First-principles data

amorphous Al50Si39Mg11 oxide was studied in r²SCAN+rVV10 (remark: a learned potential made the glass), where its vibrational entropy at 300 K equals 1.67 k_B per atom and its zero-point energy (ZPE) equals 95.4 meV per atom.

Within r²SCAN, YInGe2 in P4/mmm is found to have an energy above hull (E_hull) of 101 meV per atom, a crystal binding energy relative to isolated atoms of 3.99 eV per atom, a Fermi-level density of states of 0.45 per eV per atom, a bare Sommerfeld coefficient of 4.20 mJ/(mol K²) and a density of 6.77 g cm⁻³.

amorphous Si56Zr24Al20 oxynitride with 10% N was studied in r²SCAN+rVV10 (remark: a learned potential made the glass), where its vibrational entropy at 300 K equals 1.79 k_B per atom and its zero-point energy (ZPE) equals 93.7 meV per atom.

Within PBEsol+DMFT, beta-CoGa (+3.6% uniaxial strain along [001]) is found to have an electronic specific heat coefficient Cel/T of 4.430 mJ/(mol K²).

Within PBEsol+DMFT, tetragonal HfNb2VC4 in P4/mmm is found to have an electronic specific heat coefficient Cel/T of 10.136 mJ/(mol K²).

orthorhombic Hf3NiO in Cmcm was studied in PBEsol+DMFT, where its electronic specific heat coefficient Cel/T equals 9.130 mJ/(mol K²).

tetragonal Co2PtNi2Al5 in P4mm (P4mm order with 9% unlike pairs) was studied in PBEsol+DMFT, where its electronic specific heat coefficient Cel/T equals 13.68 mJ/(mol K²).

Within r²SCAN, Gd5Ru2O12 in C2/m is found to have an equilibrium volume at 300 K of 13.72 Å³/atom, a ρ(300 K) of 7.52 g cm⁻³, a static bulk modulus B0 of 161 GPa, a bulk modulus B at 0 K of 158 GPa, a bulk modulus B at 300 K of 156 GPa and a Cp at 300 K of 380 J/(mol K).

ScPd5Al in P4/mmm was studied in r²SCAN, where its energy above hull (E_hull) equals 73 meV per atom, its crystal binding energy relative to isolated atoms equals 4.80 eV per atom, its Fermi-level density of states equals 0.34 per eV per atom, its bare Sommerfeld coefficient equals 5.60 mJ/(mol K²) and its density equals 9.00 g cm⁻³.

Within r²SCAN+rVV10, non-crystalline SnO2-In2O3-SiO2 (molar ratio 85.2:9.3:5.5) (remark: a learned potential made the glass) is found to have a vibrational entropy at 300 K of 2.37 k_B per atom and a zero-point energy (ZPE) of 69.5 meV per atom.

SrNiGa3 in I4mm was studied in PBEsol+DMFT, where its electronic specific heat coefficient Cel/T equals 6.550 mJ/(mol K²).

tetragonal Ni6Ga4MgAl in I4/mmm was studied in PBEsol+DMFT, where its electronic specific heat coefficient Cel/T equals 16.24 mJ/(mol K²).